Computed values

[r2SCAN] Ba2Ga3Al4Ge (No. 115): energy above hull = 38 meV/atom, cohesive energy = 3.50 eV/atom, states at Fermi level = 0.22 per eV per atom, unenhanced Sommerfeld coefficient = 5.2 mJ/(mol K²), density = 4.85 g/cm³
[r2SCAN] Sc4PtZnGa2 (No. 166): energy above hull = 28 meV/atom, cohesive energy = 4.39 eV/atom, states at Fermi level = 0.42 per eV per atom, unenhanced Sommerfeld coefficient = 8.00 mJ/(mol K²), density = 6.54 g/cm³, formation energy with spin-orbit coupling = -0.766 eV/atom
[r2SCAN] HfZr2Ni2Pd2As4 (No. 6): energy above hull = 12 meV/atom, cohesive energy = 5.13 eV/atom, states at Fermi level = 0.13 per eV per atom, unenhanced Sommerfeld coefficient = 3.3 mJ/(mol K²), density = 8.75 g/cm³, formation energy with spin-orbit coupling = -0.878 eV/atom
[r2SCAN] NbFe2Ir (P4/mmm): energy above hull = 121 meV/atom, cohesive energy = 5.90 eV/atom, states at Fermi level = 0.64 per eV per atom, unenhanced Sommerfeld coefficient = 6.08 mJ/(mol K²), density = 12 g/cm³, formation energy with spin-orbit coupling = -0.177 eV/atom